DFT results

compound; symmetry; case; theory; highest power factor normalised by the relaxation time at room temperature [×10¹⁰ W/(m K² s)]; highest power factor normalised by the relaxation time at 600 K [×10¹⁰ W/(m K² s)]; highest power factor normalised by the relaxation time at 900 K [×10¹⁰ W/(m K² s)]
Ge2 S1 Se1; Pmc21, #26; electrons in the conduction band; HSE06 with spin–orbit coupling; 24; 57; 96